amorphous Ta2O5, Pt on Ta's site, mean over sites by HSE06 (remark: this method missed its lab check; a learned potential made the glass; often inside a band) → vertical level above valence band (charge -1 to -2) 4.85 eV, vertical level below conduction band (charge -1 to -2) 0.04 eV